At the r²SCAN+rVV10 shifted to the HSE06 gap level, MgH4S2I2 [Cmm2] shows a n(0) of 1.93, an ε∞ of 3.73, a refractive index n (λ = 589 nm) of 1.98, an optical birefringence (λ → ∞) of 0.095, an optical birefringence at 589 nm of 0.103 and an Abbe value of 25.
According to r²SCAN+U+rVV10 and HSE06, Cs3Cr2Cl9 [P63/mmc] has a low-frequency dielectric constant of 5.1.
At the r²SCAN+rVV10 with HSE06 band edges level, Sb2Te2Se on antimonene (remark: this method failed a lab check: barrier for holes) shows a valence band discontinuity ΔEv (positive if higher in antimonene) of 0.306 eV.
According to HSE06, Cl4HgMn [R-3m, #166] has a maximum absolute local magnetic moment on Mn (atomic-sphere integration) of 4.53 μ_B.